Simulation summary

We ran DFT-r2SCAN on ScHfTi2N4 [P2/m] and found that its unit cell volume (Z = 1) is 83.60 Å³ and its volume per atom is 10.45 Å³. We ran DFT-r2SCAN on NaV2O4 [Pnma] and found that its unit-cell volume is 279.2 Å³, its number of formula units Z is 4 and its volume per atom is 9.970 Å³. When Bi [Im-3m] is calculated with PET-OMat-S (machine-learned potential), the volume of the unit cell (2 atoms) is 65.09 Å³ and the volume per atom is 32.54 Å³. When BaAgCu [P-6m2] is calculated with DFT-r2SCAN, the cell volume (Z = 1) is 81.66 Å³ and the volume per atom is 27.22 Å³. We ran PBE+D3(BJ) on SbSI [Pnma] and found that its unit cell volume (Z = 4) is 345.7 Å³. When BaPd3Ga2 [Imma] is calculated with DFT-r2SCAN, the cell volume is 460.8 Å³ and the number of formula units Z is 4. When CrSn4O11 [P-1] is calculated with r2SCAN+rVV10, the unit cell volume (32 atoms) is 410.6 Å³. When C4H8N2S2 [C2/c] is calculated with PET-MAD-S 1.6+D3(BJ) (machine-learned potential), the cell volume (64 atoms) is 597.6 Å³ and the volume per atom is 9.337 Å³. We ran rev-vdW-DF2 on In6Se5S [Cm] and found that its volume of the unit cell (Z = 2) is 704.2 Å³. When MgCu2Al [C2/m] is calculated with DFT (LDA), the unit cell volume is 106.3 Å³ and the number of atoms in the cell is 8. When Sc2TeO6 [P4_2/mnm] is calculated with DFT-r2SCAN, the unit-cell volume is 212.4 Å³ and the number of formula units Z is 2. We ran DFT-r2SCAN on CsTiF5 [C2/m] and found that its volume of the conventional unit cell is 242.1 Å³ and its number of atoms in the cell is 14.